DFT results

Task: estimate the r²SCANh result for Nb8O48Sb8Ti7Zr [P1].
Answer: formation energy from the elements -2.66 eV atom⁻¹

Task: estimate the r²SCAN+D3(BJ)-ATM result for CdTe3Zn2 [Cmc21].
Answer: formation energy from the elements -0.53 eV atom⁻¹

Q: What does MACE-MPA-0 (machine-learned potential) give for Al2BiO8Sb [Cmmm]?
A: The formation energy from the elements is -2.05 eV atom⁻¹.

Q: What does r²SCAN give for Ag5Ca6Mg [P2/m]?
A: The formation energy from the elements is -0.23 eV atom⁻¹.